Computed values

an index that was given by hand gives Ga2Te3 [Cc, #9] (gap: HSE06, wavelength: 532, pitch: 239, height: 266) (remark: with an index that was given by hand) a metalens zone efficiency at 532 nm of 24 %, a 532 nm refractive index (RI) of the film of 3.35 and an extinction coefficient k of the film at 532 nm of 0.25.